Formula & Space group & Method & Calculated band gap Eg of the nonmetallic spin channel [eV] \\
\hline
rhombohedral Ba2SrBiO6 & R-3 & r²SCAN & 3.21 \\
orthorhombic CaBePu2N4 & Cmcm & r²SCAN & 2.09 \\
monoclinic Cs3K2IrO6 & C2/m & r²SCAN & 1.17 \\
Ba2PdRhO6 & C2/m & r²SCAN & 0.57 \\
monoclinic NaLa2PtO6 & P21/c & r²SCAN & 3.05 \\
Ba2SrTaO6 & P21/c & r²SCAN & 4.96 \\
rhombohedral K3CrNp3S8 & R-3m & r2SCAN+rVV10 & 2.95 \\
monoclinic Cu5F8 & C2/m & r²SCAN & 2.32 \\